When Cu$_2$SF (space group Imma, no. 74) is calculated with r²SCAN, the volume of the conventional unit cell (Z = 4) is 222.1 Å³ and the volume per atom is 13.88 Å³.
We ran r²SCAN on AuRb$_2$Br (space group P4/mmm, no. 123) and found that its cell volume V is 139.8 Å³, its number of formula units Z is 1 and its volume per atom is 34.96 Å³.
We ran r²SCAN on quartz-type germanium dioxide and found that its conventional cell volume (Z = 3) is 122.4 Å³ and its volume per atom is 13.60 Å³.
We ran r²SCAN on Cu$_3$MoSe$_4$ (space group P$\bar{4}$3m, no. 215) and found that its cell volume is 176.1 Å³ and its number of atoms in the cell is 8.
When TiScP$_2$ (space group R$\bar{3}$m, no. 166) is calculated with r2SCAN+SOC, the unit cell volume (hexagonal axes) is 203.5 Å³ and the number of atoms in the cell is 12.
When In3PAs2 (space group P3m1) is calculated with PET-MAD-S 1.6 (machine-learned potential), the cell volume (6 atoms) is 164.9 Å³ and the volume per atom is 27.48 Å³.
We ran r²SCAN on Ga$_2$AuV (space group P4/mmm, no. 123) and found that its volume of the conventional unit cell (Z = 1) is 61.64 Å³.
We ran r2SCAN+D3(BJ)+SOC on weberite-type TaLa$_3$O$_7$ (space group Cmcm, no. 63) and found that its unit cell volume (44 atoms) is 653.3 Å³.
When SrV2O6 (space group C2/m) is calculated with GGA-PBEsol, the unit-cell volume (18 atoms) is 231.7 Å³.
We ran MACE-MPA-0 (machine-learned potential) on Ti$_2$ZrHfAs$_2$ (space group I4mm, no. 107) and found that its cell volume is 208.0 Å³ and its number of atoms in the cell is 12.
When NiCoFe$_4$ (space group C2/m, no. 12) is calculated with r²SCAN, the cell volume is 138.7 Å³ and the number of formula units Z is 2.
When AlPtMg (space group P4/nmm, no. 129) is calculated with r²SCAN, the unit cell volume (Z = 2) is 104.6 Å³.
When TiNaKCl$_6$ (space group P2$_1$, no. 4) is calculated with r2SCAN+U+rVV10, the cell volume is 444.8 Å³ and the number of atoms in the cell is 18.
When dhcp copper is calculated with GGA-PBEsol, the volume of the conventional unit cell (4 atoms) is 45.40 Å³.
We ran r²SCAN on Ru$_2$NpSi$_2$ (space group I4/mmm, no. 139) and found that its unit cell volume (Z = 2) is 168.2 Å³.
We ran HSE on MgScAlTe4 (space group I-4) and found that its unit-cell volume (Z = 2) is 486.6 Å³.